hexagonal Al3C5Hf3 (space group P63/mmc)
functional: r²SCAN, with independent particles
film's extinction coefficient k at 248 nm: 1.43
film's refractive index n at 248 nm: 2.78

gamma-CuTi (space group P4/nmm)
functional: r²SCAN, with independent particles
film's extinction coefficient k at 248 nm: 2.50
film's refractive index n at 248 nm: 2.02